crystal  method  optical index n  birefringence  measured
scheelite-type SrWO4  r2SCAN, of the electrons alone, at long wavelengths  1.828  0.008  refractive index = 1.8853 (scheelite, single crystal, at 589.3 nm, along c, minimum deviation prism)